Simulation summary

ZrFr2H6 in P-3m1, trigonal by DFT (PBEsol) → volume of the unit cell 174.9 Å³, number of formula units Z 1
NbTiN2 in P4/mmm, tetragonal by PET-OMAD-S (machine-learned potential) → volume of the unit cell (4 atoms) 39.88 Å³
ordered Sn0.5Si0.5O2 in P321, trigonal by r2SCAN meta-GGA → volume of the unit cell 232.7 Å³, number of atoms in the cell 12
RbVO(PO4) in P212121 by r2SCAN+U → volume of the unit cell 503.4 Å³, number of atoms in the cell 32
Al3Pt2 in I4/mmm, tetragonal by PET-OMat-S (machine-learned potential) → volume of the unit cell (10 atoms) 150.9 Å³, volume per atom 15.09 Å³
TaAgS2 in P63/mmc, hexagonal by r2SCAN meta-GGA → volume of the unit cell (Z = 2) 151.2 Å³
Mn4CdZnS8 in F-43m, cubic by SevenNet-l3i5 (machine-learned potential) → volume of the unit cell 981.2 Å³, number of atoms in the cell 56
YAuTe2 in R-3m by PET-OMat-S (machine-learned potential) → volume of the unit cell (hexagonal axes) 456.9 Å³, number of formula units Z 3